Simulation summary

Crystal & Symmetry & Functional & Result \\
\hline
Nb4Pd & C2/m, monoclinic & DFT-r2SCAN & real part of the relative permittivity at 633 nm -13; imaginary permittivity ε″ at 633 nm 31 \\
In2S3 & Cmc21 & r2SCAN+rVV10 & Pugh's ratio B/G 2.55; longitudinal wave velocity 3.68 km/s; vt 1.87 km/s; mean acoustic wave velocity 2.09 km/s; Debye characteristic temperature 217 K; glass limit of κ_lat 0.50 W/(m·K) \\